First-principles data

tetragonal Al4 As2 In1 P3 (space group I4̄m2) was studied in PET-MAD-S 1.6 (machine-learned potential), where its volume of the conventional unit cell equals 448.5 Å³ and its number of formula units Z equals 2.
Within DFT (r2SCAN), hexagonal B4 Lu1 Nb1 (space group P6/mmm) is found to have a volume of the conventional unit cell of 59.88 Å³ and a number of formula units Z of 1.
hexagonal As2 Ca1 Sr1 (space group P6̄m2) was studied in SCAN, where its volume of the conventional unit cell equals 114.7 Å³ and its number of atoms in the cell equals 4.
tetragonal C1 Ca1 O3 (space group P4₁) was studied in DFT (r2SCAN), where its volume of the conventional unit cell (Z = 4) equals 243.0 Å³.
cubic Be1 Te1 (space group F4̄3m) was studied in DFT (r2SCAN), where its volume of the conventional unit cell equals 181.2 Å³, its number of atoms in the cell equals 8 and its volume per atom equals 22.65 Å³.
orthorhombic Cd2 La1 Pd1 (space group Cmcm) was studied in DFT (r2SCAN), where its volume of the conventional unit cell (Z = 4) equals 371.7 Å³.
In3SbSe2 (space group I4/mmm) was studied in MACE-MPA-0 (machine-learned potential), where its volume of the conventional unit cell (Z = 2) equals 322.0 Å³.
Within DFT-PBEsol, MgCd3Cu6Ga2 (space group P3m1) is found to have a volume of the conventional unit cell of 173.7 Å³ and a number of formula units Z of 1.